Calculated properties

Q: What does r2SCAN give for ZrTi4In3 in P4/mmm, No. 123?
A: The mean Bader effective charge Q_B of Zr is 0.53 e, the mean Bader effective charge Q_B of Ti is 0.67 e and the mean Bader effective charge Q_B of In is -1.07 e.

Q: What does r2SCAN give for LaAsO3 in R3m, No. 160?
A: The mean Bader effective charge Q_B of La is 2.22 e, the mean Bader effective charge Q_B of As is 1.71 e and the mean Bader effective charge Q_B of O is -1.31 e.

Task: estimate the r2SCAN+rVV10 result for InICl2 in P-1, No. 2.
Answer: mean Bader effective charge Q_B of In 1.56 e, mean Bader effective charge Q_B of I -0.35 e and mean Bader effective charge Q_B of Cl -0.61 e

Q: What does r2SCAN+rVV10 give for CsZn2Br5 in P21/m, No. 11?
A: The mean Bader effective charge Q_B of Cs is 0.86 e, the mean Bader effective charge Q_B of Zn is 1.01 e and the mean Bader effective charge Q_B of Br is -0.58 e.

Task: estimate the r2SCAN+U result for manganese(II) metaphosphate in C2/c, No. 15.
Answer: mean Bader effective charge Q_B of Mn 1.65 e, mean Bader effective charge Q_B of P 3.88 e and mean Bader effective charge Q_B of O -1.57 e

Task: estimate the r2SCAN result for Sr3Ni4Sn4 in I-43m.
Answer: mean Bader effective charge Q_B of Sr 1.31 e, mean Bader effective charge Q_B of Ni -0.43 e and mean Bader effective charge Q_B of Sn -0.55 e

Q: What does r2SCAN give for zinc monoarsenide in Cm, No. 8?
A: The mean Bader effective charge Q_B of Zn is 0.55 e and the mean Bader effective charge Q_B of As is -0.55 e.

Task: estimate the r2SCAN+rVV10 result for Ge(NH2)2F2 in C2/m.
Answer: mean Bader effective charge Q_B of Ge 2.44 e, mean Bader effective charge Q_B of N -1.36 e, mean Bader effective charge Q_B of H 0.46 e and mean Bader effective charge Q_B of F -0.78 e

Task: estimate the r2SCAN+rVV10 result for Ba5LaSe6 in C2/m, No. 12.
Answer: mean Bader effective charge Q_B of Ba 1.38 e, mean Bader effective charge Q_B of La 1.80 e and mean Bader effective charge Q_B of Se -1.45 e

Q: What does r2SCAN+rVV10 give for Rb4Cd3SnBr12 in Im-3m?
A: The mean Bader effective charge Q_B of Rb is 0.89 e, the mean Bader effective charge Q_B of Cd is 1.08 e, the mean Bader effective charge Q_B of Sn is 1.24 e and the mean Bader effective charge Q_B of Br is -0.67 e.

Task: estimate the r2SCAN result for W3Pt11 in Amm2, No. 38.
Answer: mean Bader effective charge Q_B of W 1.44 e and mean Bader effective charge Q_B of Pt -0.39 e

Q: What does r2SCAN+rVV10 give for C11H15ClN4O2 in P-1, No. 2?
A: The mean Bader effective charge Q_B of C is 0.38 e, the mean Bader effective charge Q_B of H is 0.03 e, the mean Bader effective charge Q_B of O is -0.50 e, the mean Bader effective charge Q_B of N is -0.87 e and the mean Bader effective charge Q_B of Cl is -0.18 e.

Q: What does r2SCAN give for TiVMnFe in F-43m, No. 216?
A: The mean Bader effective charge Q_B of Ti is 1.15 e, the mean Bader effective charge Q_B of V is 0.64 e, the mean Bader effective charge Q_B of Mn is -0.81 e and the mean Bader effective charge Q_B of Fe is -0.98 e.

Task: estimate the r2SCAN+rVV10 result for Bi2InSe4 in R-3m, No. 166.
Answer: mean Bader effective charge Q_B of Bi 1.04 e, mean Bader effective charge Q_B of In 0.97 e and mean Bader effective charge Q_B of Se -0.76 e

Q: What does r2SCAN+U give for LiCuFeO4 in Imma, No. 74?
A: The mean Bader effective charge Q_B of Li is 0.91 e, the mean Bader effective charge Q_B of Cu is 1.29 e, the mean Bader effective charge Q_B of Fe is 1.95 e and the mean Bader effective charge Q_B of O is -1.04 e.

Q: What does r2SCAN give for ScRhSn2 in Cmcm, No. 63?
A: The mean Bader effective charge Q_B of Sc is 1.52 e, the mean Bader effective charge Q_B of Rh is -1.24 e and the mean Bader effective charge Q_B of Sn is -0.14 e.

Q: What does r2SCAN+rVV10 give for K2Na2HgAs2 in R-3m, No. 166?
A: The mean Bader effective charge Q_B of K is 0.74 e, the mean Bader effective charge Q_B of Na is 0.81 e, the mean Bader effective charge Q_B of Hg is -0.37 e and the mean Bader effective charge Q_B of As is -1.36 e.

Q: What does r2SCAN give for SrMgGe in P-62m?
A: The mean Bader effective charge Q_B of Sr is 1.30 e, the mean Bader effective charge Q_B of Mg is 1.35 e and the mean Bader effective charge Q_B of Ge is -2.65 e.

Q: What does r2SCAN+U give for ZnCrF5 in P21/c, No. 14?
A: The mean Bader effective charge Q_B of Zn is 1.56 e, the mean Bader effective charge Q_B of Cr is 2.09 e and the mean Bader effective charge Q_B of F is -0.73 e.

Q: What does r2SCAN give for Hf6MoPt in I4/mmm, No. 139?
A: The mean Bader effective charge Q_B of Hf is 0.54 e, the mean Bader effective charge Q_B of Mo is -1.03 e and the mean Bader effective charge Q_B of Pt is -2.20 e.

Q: What does r2SCAN give for Sr3Ca2Zn2 in C2/m?
A: The mean Bader effective charge Q_B of Sr is 1.03 e, the mean Bader effective charge Q_B of Ca is 0.93 e and the mean Bader effective charge Q_B of Zn is -2.47 e.

Q: What does r2SCAN give for inverse Heusler Mn2NiGa in F-43m, No. 216?
A: The mean Bader effective charge Q_B of Mn is 0.37 e, the mean Bader effective charge Q_B of Ni is -0.56 e and the mean Bader effective charge Q_B of Ga is -0.18 e.

Q: What does r2SCAN give for La2Ni4BiSb3 in P-4m2, No. 115?
A: The mean Bader effective charge Q_B of La is 1.53 e, the mean Bader effective charge Q_B of Ni is -0.40 e, the mean Bader effective charge Q_B of Bi is -0.12 e and the mean Bader effective charge Q_B of Sb is -0.45 e.

Task: estimate the r2SCAN result for Au2ZrSn in I4/mmm.
Answer: mean Bader effective charge Q_B of Au -0.85 e, mean Bader effective charge Q_B of Zr 1.64 e and mean Bader effective charge Q_B of Sn 0.06 e